Calculated properties

Sr3SnOSe4 [Pca21], compare: mixture / BEEF-vdW / formation energy in BEEF-vdW -1.756 eV per atom / spread of the formation energy over BEEF-vdW's ensemble 0.153 eV per atom / spread of the energy above the mixture of its competing phases 26 meV per atom / share of the ensemble in which it lies below the mixture of its competing phases 56 %